DFT-PBEsol gives orthorhombic TiVIr₂O₈ [Immm, no. 71] a net moment per formula unit of 0.45 μB.
DFT (r2SCAN) predicts that trigonal CsTlRhF₆ [P312, no. 149] has a net magnetic moment of 0.00 μB per formula unit.
DFT-PBEsol gives tetragonal Cr₆AlSi [P4/mmm, no. 123] (remark: doubtful; another spin order may be lower) a magnetic moment per formula unit of 4.32 μB.
r2SCAN+U predicts that double perovskite Ca₂FeOsO₆ has a magnetic moment of 2.0 μB per formula unit.
hybrid DFT (HSE06) gives rhombohedral YInS₂ [R-3m, no. 166] a total magnetic moment of 0.00 μB per formula unit.
DFT-PBEsol gives tetragonal FeCoAl₂ [P4/mmm, no. 123] (remark: doubtful) a M_tot per f.u. of 0.58 μ_B.
DFT (r2SCAN) predicts that orthorhombic CsSnF₃ [Pnma, no. 62] has a total spin moment of 0.00 μB/formula unit.
r2SCAN+rVV10 gives rhombohedral Li₂BiSbSe₂S₂ [R-3m, no. 166] a net magnetic moment of 0.00 μB/formula unit.
r2SCAN+rVV10 gives rhombohedral Cs₂AgAu [R-3m, no. 166] a total spin moment of 0.00 μB/formula unit.
DFT (r2SCAN) predicts that orthorhombic Lu₂BeO₄ [Pnma, no. 62] has a total spin moment per formula unit of 0.00 μB.
r2SCAN+rVV10 gives AuAlO2 [R-3m] a magnetic moment per formula unit of 0.00 μB.
DFT (r2SCAN) gives hexagonal BaBe₃O₄ [P-62c, no. 190] a total magnetic moment of 0.00 μB per formula unit.
r2SCAN+rVV10 gives monoclinic Ag₅RhBr₁₂ [C2/m, no. 12] a magnetic moment of 3.88 μB per formula unit.
DFT (r2SCAN) predicts that hexagonal Ir₆GaSn₂B₃ [P-62m, no. 189] has a net magnetic moment of 0.00 μB per formula unit.
hybrid DFT (HSE06) gives Y4CuTe3 [R-3m] a magnetic moment of 0.00 μB/formula unit.
DFT (r2SCAN) predicts that rhombohedral La₆IrO₁₂ [R-3, no. 148] has a magnetic moment of 0.00 μB per formula unit.
rev-vdW-DF2 gives orthorhombic Fe₂S₂ClI [Pmm2, no. 25] (remark: another spin order may be lower) a total magnetic moment of 1.84 μB/formula unit.
DFT (r2SCAN) gives rhombohedral ZnFe₂CrO₆ [R3, no. 146] a magnetic moment per formula unit of 6.0 μB.
r2SCAN+rVV10 gives rhombohedral TeSe₂ [R-3m, no. 166] a net moment per formula unit of 0.00 μB.
DFT-PBEsol gives MnPdGe [P-62m] a total magnetic moment per formula unit of 3.35 μB.
DFT-PBEsol predicts that tetragonal TaMnCu₆ [P4/mmm, no. 123] (remark: another spin order may be lower) has a net moment of 3.75 μB/formula unit.
DFT (r2SCAN) gives Ge2S3 [P-31m] a net magnetic moment of 0.00 μB/formula unit.
r2SCAN+rVV10 predicts that LiB [P6/mmm] has a total magnetic moment of 0.00 μB/formula unit.
SCAN predicts that LiTi₂O₄ spinel has a total spin moment per formula unit of 0.64 μB.